DFT results

compound, symmetry, functional, result
hexagonal TaCdSe2, No. 187, r2SCAN meta-GGA, unit cell volume (Z = 1) 93.56 Å³
tetragonal HfGeO4, No. 119, WC, cell volume 150.1 Å³; number of atoms in the cell 12